DFT results

According to HSE06, V_H (q = 0) (1-fold site) in tetragonal K₃PdH₅ (space group P4/mbm) (36-atom cell, from the pure elements) has a defect formation enthalpy ΔHf of 1.20 eV.

At the r²SCAN level, MnIn (space group P6/mmm) shows a lattice parameter a of 5.607 angstrom, a c lattice constant of 4.697 angstrom, a density of 6.613 g/cm³, an average nearest-neighbor distance ⟨dNN⟩ of 2.820 angstrom, a minimum first-shell distance around In of 2.804 angstrom and a longest In bond length in the first coordination shell of 3.237 angstrom.

At the r²SCAN level, rhombohedral MgSnO₃ (space group R3c) (remark: signs depend on the cell's orientation) shows a piezoelectric modulus e15 of 0.07 C/m2, a piezoelectric modulus e22 of 0.10 C/m2, a piezoelectric modulus e31 of -0.36 C/m2 and a piezoelectric modulus e33 of -0.44 C/m2.

According to r²SCAN+rVV10 with HSE06 band edges, C_O in β-V₂O₅ (site 2e at 0.68 0.25 0.0) has a ZPL position for electron capture by a center of charge +4 of 2.03 eV and a classical barrier for nonradiative electron capture in the +4 charge state of 0.14 eV.